Crystal & Space group & Theory & Remark & Result \\
\hline
MnP-type PdSn & - & RPBE & - & unit-cell volume 165.5 Å³; number of formula units Z 4; volume per atom 20.68 Å³ \\
galena (lead sulfide) & - & r²SCAN+rVV10 & - & unit-cell volume 209.9 Å³; number of formula units Z 4 \\
silver titanium chromium oxide (Ag2Ti8CrO19) & C2/m & PBE+U & - & unit-cell volume 724.8 Å³; number of formula units Z 2 \\
BaCu4As2 & R-3m & r²SCAN & - & unit-cell volume (hexagonal axes) 375.5 Å³; number of atoms in the cell 21 \\
GeGa2Te4 & R-3m & rVV10 & - & unit-cell volume (hexagonal axes) 600.2 Å³; number of atoms in the cell 21 \\
NiSeO4 & Cmcm & r²SCAN+U+rVV10 & - & unit-cell volume (24 atoms) 275.3 Å³ \\
HfMoN2 & P-6m2 & GGA-PBEsol & - & unit-cell volume 49.41 Å³; number of atoms in the cell 4 \\
Hf8Ge13Te3 & P-1 & r²SCAN & - & unit-cell volume (48 atoms) 922.6 Å³ \\
Nb5TiCN5 & P3m1 & r²SCAN & - & unit-cell volume 129.3 Å³; number of formula units Z 1; volume per atom 10.78 Å³ \\
HfO2 & P42/nmc & r²SCAN & - & unit-cell volume 66.06 Å³; number of atoms in the cell 6 \\
platinum telluride (PtTe5) & Cmmm & vdW-DF3-opt2 & - & unit-cell volume (Z = 2) 354.9 Å³ \\
CsVCl6 & C2/m & GGA-PBEsol & - & unit-cell volume (Z = 2) 464.7 Å³ \\
LuNiBN & P4/nmm & r²SCAN & - & unit-cell volume 86.00 Å³; number of atoms in the cell 8 \\
pyroxene-type BiGaO3 & - & r²SCAN & - & unit-cell volume 278.4 Å³; number of atoms in the cell 20 \\
fluorite-type AuIn2 & - & r²SCAN+D4 & - & unit-cell volume (Z = 4) 280.9 Å³; volume per atom 23.41 Å³ \\
Mn2Cr6Co intermetallic & Immm & MACE-MPA-0 (machine-learned potential) & - & unit-cell volume 208.8 Å³; number of atoms in the cell 18 \\
Fe5Sn intermetallic & P-3m1 & r²SCAN & - & unit-cell volume (6 atoms) 78.78 Å³; volume per atom 13.13 Å³ \\
CaCl2 & Fm-3m & PET-OMAD-S (machine-learned potential) & - & unit-cell volume (Z = 4) 290.4 Å³ \\
lutetium oxybromide & R-3m & PET-OMAD-S+D3(BJ) (machine-learned potential) & - & unit-cell volume (hexagonal axes, 18 atoms) 334.4 Å³; volume per atom 18.58 Å³ \\
Sc2Ni intermetallic & I4/mcm & r²SCAN & - & unit-cell volume 227.5 Å³; number of atoms in the cell 12; volume per atom 18.96 Å³ \\
Be7B2C3 & P63mc & r²SCANh & - & unit-cell volume 164.2 Å³; number of formula units Z 2 \\
thorium titanium oxide (Th2TiO6) & Ccce & HSE & - & unit-cell volume (36 atoms) 481.3 Å³; volume per atom 13.37 Å³ \\
cerium gadolinium arsenide (CeGdAs) & I4/mmm & r²SCAN & - & unit-cell volume 294.8 Å³; number of formula units Z 4; volume per atom 24.57 Å³ \\
hafnium zirconium selenide (HfZrSe4) & Cmmm & GGA-PBEsol & - & unit-cell volume 307.1 Å³; number of atoms in the cell 12 \\
GaAlSeS2 & Cm & PET-OMAD-S (machine-learned potential) & - & unit-cell volume (20 atoms) 395.1 Å³; volume per atom 19.75 Å³ \\
rubidium lead iodide (RbPb2I5) & I4/mcm & PET-MAD-S 1.6 (machine-learned potential) & - & unit-cell volume 1297 Å³; number of atoms in the cell 32 \\
lithium osmium oxide (Li3OsO4) & C2/m & GGA-PBEsol & not the ground state & unit-cell volume (16 atoms) 140.1 Å³ \\
hafnium indium aluminum carbide (Hf4InAlC2) & P-6m2 & GGA-PBEsol & - & unit-cell volume 133.8 Å³; number of atoms in the cell 8 \\
B3 beryllium sulfide & - & GGA-PBEsol & - & unit-cell volume (8 atoms) 113.4 Å³ \\
L12 Pd3Sn & Pm-3m & GGA-PBEsol & - & unit-cell volume (4 atoms) 62.82 Å³; volume per atom 15.70 Å³ \\
cesium iron molybdenum oxide (Cs6FeMo2O10) & P-1 & r²SCAN+U & - & unit-cell volume 996.7 Å³; number of formula units Z 2 \\
Co3Pd2Fe3 intermetallic & P3m1 & GGA-PBEsol & - & unit-cell volume 95.73 Å³; number of atoms in the cell 8 \\